Computed values

Formula & Space group & System & Functional & Remark & Result \\
\hline
WSn₁₁S₂₄ & R3̄, rhombohedral & - & HSE06+D3 & - & magnetic moment per atom 0.00 Bohr magnetons per atom \\
ScGa2Al3N6 & P3m1 & O substituting for N (site 4 of 6), 1 in 18 & DFT (PBEsol) & - & substitution energy -0.77 eV \\
InAg₂SrSe₄ & I4̄2m, tetragonal & - & r²SCAN+rVV10 & - & EFG Vzz (Ag) 11.3 ×10²¹ V/m²; quadrupole asymmetry parameter for silver 0.00; EFG Vzz (Sr) -2.78 ×10²¹ V/m²; quadrupole asymmetry parameter for strontium 0.00; size of the Sr NMR quadrupolar coupling CQ 20.5 MHz; highest Sr NQR frequency 3.42 MHz \\
Pt₃Mg₂O₈ & C2/m, monoclinic & chlorine replacing oxygen, Wyckoff position 4i (0.4, 0, 0.63), chemical potentials set by the decomposition products & r²SCAN with HSE06 band edges & further charges may be stable & midgap formation energy 2.85 eV \\
Ag(001) in contact with YTaO₄(010) (M′-fergusonite structure) & - & - & r²SCAN+rVV10 with HSE06 band edges & - & barrier height ΦBn 0.97 eV \\
As2SeS2 & P21/c & F on Se's site & hybrid DFT (HSE06) & - & E(+/0) - E_VBM 1.10 eV; E_CBM - E(+/0) 0.69 eV; E(0/−) - E_VBM 1.38 eV; E_CBM - E(0/−) 0.41 eV \\
non-crystalline SiAlSrOxNy (Si:Al:Sr = 66:29:5, O:N = 90:10) & - & - & DFT (r2SCAN) & a learned potential made the glass & formation energy per atom -2.769 eV/atom \\
AlInHf₄C₂ & P3̄m1, trigonal & - & DFT (r2SCAN) & - & average interband ε₂ between 800 and 2500 nm 20 \\